{"formula": "CsAgCl2", "sg": "P4/nmm", "xc": "MACE-MPA-0+D3(BJ) (machine-learned potential)", "volume of the conventional unit cell (8 atoms) [Å³]": 253.9, "volume per atom [Å³]": 31.74}
{"formula": "Li6Zr2O7", "sg": "C2/c", "xc": "r2SCAN", "volume of the conventional unit cell [Å³]": 625.2, "number of atoms in the cell": 60}
{"formula": "ZrIr5", "sg": "P2/m", "xc": "MACE-MPA-0 (machine-learned potential)", "volume of the conventional unit cell [Å³]": 91.90, "number of atoms in the cell": 6, "volume per atom [Å³]": 15.32}
{"formula": "Sr2Zn3O5", "sg": "Immm", "xc": "HSE06", "volume of the conventional unit cell (Z = 2) [Å³]": 259.6}
{"formula": "Nb4CN3", "sg": "R-3m", "xc": "r2SCAN", "volume of the conventional unit cell (hexagonal axes, 24 atoms) [Å³]": 262.8}
{"formula": "Ga2SiBr6", "sg": "P-1", "xc": "r²SCAN+D4", "volume of the conventional unit cell (Z = 2) [Å³]": 621.5}
{"formula": "Sr11Ta3O18", "sg": "C2/c", "xc": "r²SCANh", "volume of the conventional unit cell (128 atoms) [Å³]": 1974, "volume per atom [Å³]": 15.42}
{"formula": "CuAu-type LiBi", "xc": "PBEsol", "volume of the conventional unit cell (Z = 1) [Å³]": 45.97}
{"formula": "Zn2Ge2Sb3P", "sg": "C2", "xc": "MACE-MPA-0 (machine-learned potential)", "volume of the conventional unit cell (16 atoms) [Å³]": 427.9}
{"formula": "Zr2MnCu", "sg": "P4/mmm", "xc": "PET-OMat-S (machine-learned potential)", "volume of the conventional unit cell [Å³]": 67.45, "number of atoms in the cell": 4}
{"formula": "ScAlZnO4", "sg": "R3m", "xc": "SevenNet-l3i5 (machine-learned potential)", "volume of the conventional unit cell (hexagonal axes) [Å³]": 233.7, "number of formula units Z": 3}
{"formula": "PtNi", "sg": "R-3m", "xc": "LDA", "volume of the conventional unit cell (hexagonal axes, 6 atoms) [Å³]": 76.19, "volume per atom [Å³]": 12.70}